First-principles data

PBEsol run on TiTa (Cmmm) finished: unit cell volume (Z = 2) = 68.19 Å³
HSE06 run on Ba2Mn4Pb3Ge (Amm2) (remark: not the ground state) finished: unit cell volume (20 atoms) = 558.1 Å³
r2SCAN run on Sr2MnHfO6 (I4/m) finished: unit cell volume (Z = 2) = 244.8 Å³
r2SCAN run on Zr3Al3C5 (R3m) finished: unit cell volume (hexagonal axes) = 404.2 Å³, number of atoms in the cell = 33
r2SCAN+rVV10 run on C22H30Cl4N8Pd (P-1) finished: unit cell volume = 649.4 Å³, number of atoms in the cell = 65
MACE-MPA-0 (machine-learned potential) run on Bi2RuFeO6 (C2/m) finished: unit cell volume = 261.4 Å³, number of formula units Z = 2, volume per atom = 13.07 Å³
PBEsol run on BaPdRhGe2 (F222) finished: unit cell volume = 1266 Å³, number of atoms in the cell = 60
PBEsol run on Y4Cu3AgSe8 (P3m1) finished: unit cell volume (16 atoms) = 368.1 Å³
PBEsol run on Ti3RhCo8 (P2/m) finished: unit cell volume = 135.7 Å³, number of atoms in the cell = 12
r2SCAN+rVV10 run on Hg2Cd3Se5 (R-3m) finished: unit cell volume (hexagonal axes) = 750.3 Å³, number of atoms in the cell = 30
r2SCAN run on La8CoNi2Ru (P2/m) finished: unit cell volume (Z = 1) = 369.2 Å³, volume per atom = 30.77 Å³
r2SCAN+SOC run on IrPtAl2 (Cmmm) finished: unit cell volume (8 atoms) = 111.2 Å³, volume per atom = 13.90 Å³
r2SCAN run on Cu2ZnSiSe2S2 (Pmn21) finished: unit cell volume (Z = 2) = 311.0 Å³
PBEsol run on InSiCN (P3m1) finished: unit cell volume = 50.12 Å³, number of formula units Z = 1
PET-OMAD-S+D3(BJ) (machine-learned potential) run on Cu2GaAlTe4 (I-4) finished: unit cell volume (16 atoms) = 415.7 Å³
r2SCAN run on MgCdHgS3 (C2221) finished: unit cell volume = 591.5 Å³, number of atoms in the cell = 24
vdW-DF2 run on CCl2OS (P21/c) finished: unit cell volume (Z = 4) = 436.7 Å³
HISS run on CoRhPt4Al6 (I4/mmm) finished: unit cell volume = 325.4 Å³, number of formula units Z = 2, volume per atom = 13.56 Å³
LDA run on NbMoSe3S (P3m1) finished: unit cell volume (Z = 1) = 116.9 Å³
HSE06 run on ordered In0.2Ga0.8P0.6Sb0.4 (Imm2) finished: unit cell volume = 491.2 Å³, number of atoms in the cell = 20, volume per atom = 24.56 Å³
r2SCAN run on V5S8 (P-1) finished: unit cell volume (39 atoms) = 678.6 Å³
r2SCAN run on MgB2Ge2 (Pnnm) finished: unit cell volume = 155.1 Å³, number of formula units Z = 2
HSE06 run on KCN5O2 (Cc) finished: unit cell volume = 528.7 Å³, number of formula units Z = 4
r2SCAN+rVV10 run on Ag5CuBr8 (I-4) finished: unit cell volume (28 atoms) = 721.6 Å³